Simulation summary

CaBeSbH (P3m1) by hybrid DFT (HSE06) => calculated smallest direct gap 2.50 eV, calculated E_gap with SO coupling 1.66 eV, calculated SOC-corrected minimum direct gap 2.28 eV